Ac3InO6 [Cmc21] was studied in DFT-r2SCAN, where its E above hull equals 30 meV/atom, its cohesive energy equals 6.17 eV per atom, its crystal density equals 8.17 g/cc and its SOC-corrected formation energy equals -3.162 eV per atom.
Bi2GaIn6 [#38] was studied in r²SCAN+rVV10, where its unscreened Drude plasma energy equals 5.43 eV, its minimum unscreened ħω_p over polarizations equals 5.24 eV, its lowest plasmon energy ħω_pl equals 11.61 eV, its −ε1/ε2 at 633 nm equals 0.84, its solar-weighted absorptance of an optically thick sample equals 21 % and its fraction of daylight transmitted by a 10-nm-thick film equals 12 %.